[DFT-r2SCAN] holmium iridium oxide (Ho6IrO12) [No. 148], (0001) slab (remark: 4f levels left out): surface ionization energy = 5.9 eV
[DFT-r2SCAN] Al4SiC4 [P63mc] (remark: signs depend on the cell's orientation): ions' part of the Pockels coefficient (r33) = 0.35 pm/V, ions' part of the Pockels coefficient (r13) = 0.33 pm/V, ions' part of the Pockels coefficient (r51) = 0.18 pm/V
[DFT-r2SCAN] Zr0.71Mo0.19Si0.1 amorphous alloy (remark: a learned potential made the glass): density = 6.851 g/cm³, mean coordination = 12.253, mean bond length = 3.103 Å, formation energy = -0.066 eV/atom
[DFT-PBEsol] sodium cyanide [No. 62]: mean electronic relative permittivity = 1.696, long-wavelength refractive index (mean over directions) = 1.302 [observed: NaCN (Fm-3m): refractive index = 1.452 (at 589 nm, 298 K)]
[DFT-r2SCAN] Ge(PO4)F [No. 62]: mean Bader basin volume (Ge) = 5.7 Å³, mean Bader basin volume (P) = 2.7 Å³, mean Bader basin volume (O) = 14.0 Å³, mean Bader basin volume (F) = 12.4 Å³
[r2SCAN with the coupling to phonons] lanthanum zinc silicide (La6ZnSi2) [No. 71]: Sommerfeld coefficient γ in r2SCAN, with any correction for spin-orbit coupling = 21.26 mJ/(mol K²)
[DFT-r2SCAN] hcp elemental lithium [No. 194]: bulk modulus = 13 GPa [observed: Li (Im-3m): bulk modulus = 11.556 GPa (isothermal, piston-cylinder compression)]
[DFT-r2SCAN] La2Pt4AgSb3 [P-4m2]: resistivity times mean free path along worst axis = 55.6 ×10⁻¹⁶ Ω m²
[r2SCAN+rVV10] V5Si3(110) deposited on TbVO4(100) (remark: this method failed a lab check: work of separation): work of separation = 2.03 J/m²
[DFT-HSE06] silver technetium bromide (Ag6TcBr12) [No. 148]: theoretical band gap = 0.1 eV
[r2SCAN+rVV10] thallium copper osmium chloride (TlCuOsCl6) [No. 5]: sizes of spin moments (with spin-orbit coupling, Cu) = 0.38 μB, sizes of spin moments (with spin-orbit coupling, Os) = 0.78 μB, net spin moment (with spin-orbit coupling) = 1.88 μB per formula unit
[DFT-r2SCAN] palladium scandium telluride (PdScTe) [No. 216]: volume = 22 Å³/atom